DFT results

At the r²SCAN level, ScTaO4 (No. 30) shows a highest longitudinal-optic (LO) polar mode frequency of 812 cm^-1. At the r²SCAN level, BaZn(SeO3)2 (No. 14) shows a highest longitudinal-optic (LO) polar mode frequency of 864 cm^-1. According to r2SCAN and r2SCAN+rVV10, BaCaMgAs2 (No. 36) has a highest longitudinal-optic (LO) polar mode frequency of 310 cm^-1. According to r²SCAN, ordered Sr0.25Ca0.75S (No. 65) has a highest longitudinal-optic (LO) polar mode frequency of 336 cm^-1. According to r2SCAN+U and HSE06, MgMoF6 (No. 148) has a highest longitudinal-optic (LO) polar mode frequency of 692 cm^-1. At the r2SCAN and r2SCAN+rVV10 level, CdAs2 (No. 98) shows a highest longitudinal-optic (LO) polar mode frequency of 246 cm^-1. At the r2SCAN and r2SCAN+rVV10 level, Ba2MgAs2 (Cmc21) shows a highest longitudinal-optic (LO) polar mode frequency of 277 cm^-1. According to r²SCAN, ZnRh2Se4 (No. 227) has a highest longitudinal-optic (LO) polar mode frequency of 272 cm^-1. At the r²SCAN level, CaGaF5 (No. 15) shows a highest longitudinal-optic (LO) polar mode frequency of 681 cm^-1. According to r2SCAN and r2SCAN+rVV10, ordered Sb2Se2.25S0.75 (No. 2) has a highest longitudinal-optic (LO) polar mode frequency of 320 cm^-1. At the r2SCAN and r2SCAN+rVV10 level, HgZn2Te3 (No. 9) shows a highest longitudinal-optic (LO) polar mode frequency of 199 cm^-1. According to r²SCAN, α-YSF has a highest longitudinal-optic (LO) polar mode frequency of 436 cm^-1. At the r2SCAN and r2SCAN+rVV10 level, Sr5Bi2O2 (P4/mmm) shows a highest longitudinal-optic (LO) polar mode frequency of 364 cm^-1. According to r2SCAN+U and HSE06, SmCu3Fe4O12 (No. 204) has a highest longitudinal-optic (LO) polar mode frequency of 652 cm^-1. According to r²SCAN, Hg2Sb2O7 (No. 227) has a highest longitudinal-optic (LO) polar mode frequency of 755 cm^-1. At the r2SCAN+U and PBEsol+U level, BaNdFe2O5 (No. 51) shows a highest longitudinal-optic (LO) polar mode frequency of 686 cm^-1. According to r²SCAN, TbTaO4 (P2/c) has a highest longitudinal-optic (LO) polar mode frequency of 832 cm^-1. At the r2SCAN+U and HSE06 level, CoSnTeO6 (P-31c) shows a highest longitudinal-optic (LO) polar mode frequency of 718 cm^-1.